r2SCAN+U predicts that potassium trichloronickelate(II) (KNiCl3) (P63cm, hexagonal) has an energy above hull of 0.0 meV/atom and a density of 2.81 g/cm³. r2SCAN+U predicts that NiP3O9 (P-1) has an energy above hull of 90 meV/atom and a density of 3.08 g/cm³.